Calculated properties

Mg2C3 (C2/m), -1.5% biaxial strain in the (100) plane | r2SCAN meta-GGA | energy relative to the unstrained cell: 2.329 meV/atom | mean in-plane stress, positive in tension: -2.362 GPa
TiMo7 (Cmmm, No. 65), -3% biaxial strain in the (100) plane, other dimensions held | EAM (force field) | energy relative to the unstrained cell: 51.66 meV/atom | mean in-plane stress, positive in tension: -18.59 GPa
B7N4P3 (I-4m2, No. 119), +3% uniaxial strain along [100] | PET-MAD-S 1.6 (machine-learned potential) | energy relative to the unstrained cell: 10.06 meV/atom | uniaxial stress, positive in tension: 13.00 GPa
FeSi-type RuSi (P213), +1.6% uniaxial strain along [110] | DFT (PBEsol) | energy relative to the unstrained cell: 3.006 meV/atom | uniaxial stress, positive in tension: 4.648 GPa
tetradymite-type Bi2Te2Se (R-3m, No. 166), +1.8% shear strain between [11-20] and [1-100] | PET-MAD-S 1.6+D3(BJ) (machine-learned potential) | energy relative to the unstrained cell: 0.704 meV/atom | shear stress: 0.398 GPa
Rh2O3(II)-type indium oxide, -1.5% biaxial strain in the (010) plane | PET-OMat-S (machine-learned potential) | energy relative to the unstrained cell: 4.925 meV/atom | mean in-plane stress, positive in tension: -4.184 GPa
Na2O (Fd-3m), +2% biaxial strain in the (111) plane | r2SCAN meta-GGA | energy relative to the unstrained cell: 2.065 meV/atom | mean in-plane stress, positive in tension: 0.412 GPa
wurtzite InP (P63mc), +1.5% uniaxial strain along [1-100], other dimensions held | GFN1-xTB (tight binding) | energy relative to the unstrained cell: 1.830 meV/atom | uniaxial stress, positive in tension: 1.487 GPa
rhombohedral perovskite potassium niobate, -4.5% biaxial strain in the (11-20) plane | r²SCAN+D3(BJ) | energy relative to the unstrained cell: 54.46 meV/atom | mean in-plane stress, positive in tension: -17.04 GPa
Al2B3N5 (Imm2, No. 44), -2% biaxial strain in the (001) plane | DFT (PBEsol) | energy relative to the unstrained cell: 10.62 meV/atom | mean in-plane stress, positive in tension: -11.34 GPa
ScBr2I (C2/m, No. 12), +1.2% biaxial strain in the (001) plane | PET-MAD-S 1.6+D3(BJ) (machine-learned potential) | energy relative to the unstrained cell: 1.416 meV/atom | mean in-plane stress, positive in tension: 0.553 GPa
BaCuSb (P63/mmc, No. 194), +1.5% biaxial strain in the (10-10) plane | DFT (PBEsol) | energy relative to the unstrained cell: 3.358 meV/atom | mean in-plane stress, positive in tension: 1.341 GPa